InGa2Al2Sb5 in I-4m2, no. 119
functional: PBEsol0
theoretical lowest direct band-gap energy E_dir: 1.655 eV
Hill-averaged shear modulus GH: 32.58 GPa
polycrystalline Young's modulus (Hill): 82.21 GPa
elastic constant C11: 106.7 GPa
elastic constant C12: 23.41 GPa
elastic constant C13: 42.21 GPa

Mg3BN3 in P63/m, at 12 GPa
functional: TASK
theoretical lowest direct band-gap energy E_dir: 4.231 eV

PdSiS in Pca2_1, no. 29
functional: LDA
theoretical lowest direct band-gap energy E_dir: 0.890 eV

RbLiGa2S4 in I-4, no. 82, (100) in-plane biaxial strain of +3%, no out-of-plane cell relaxation
functional: PBEsol
theoretical lowest direct band-gap energy E_dir: 2.273 eV